First-principles data

According to r2SCAN+rVV10 with HSE06 band edges, a native zirconium interstitial in Cu2ZrTe3 in C2/m (in the growth that favours it most) (remark: further charges may be stable) has a formation energy with Fermi level at valence band top (charge +3) of 2.09 eV and a formation energy with Fermi level at valence band top (charge +2) of 2.31 eV.

According to r2SCAN+rVV10 with HSE06 band edges, Br on Te's site in InSiTe in R-3m (in the growth that favours it most) (remark: further charges may be stable) has a formation energy with Fermi level at valence band top (charge +1) of 0.01 eV and a formation energy with Fermi level at valence band top (charge -1) of 1.60 eV.

At the r2SCAN with HSE06 band edges level, a substitutional fluorine impurity at the oxygen site in La2ScAlO6 in P2_1/c (site 4e at 0.19 0.01 0.26, in the growth that favours it most) (remark: further charges may be stable) shows a formation energy with Fermi level at valence band top (charge +1) of -3.60 eV.

At the r2SCAN with HSE06 band edges level, copper on the zirconium site in CuInZrSe3 in Cmcm (in the growth that favours it most) (remark: further charges may be stable) shows a formation energy with Fermi level at valence band top (charge 0) of 2.22 eV, a formation energy with Fermi level at valence band top (charge -1) of 2.22 eV, a formation energy with Fermi level at valence band top (charge -2) of 2.23 eV and a formation energy with Fermi level at valence band top (charge -3) of 2.23 eV.